First-principles data

Calculations on chalcopyrite AgAlS2 (I-42d) with a thermal average over PBEsol's bands (fitted to HSE06's) yield an electrons' conductivity mass on HSE06's bands of 0.253 mₑ.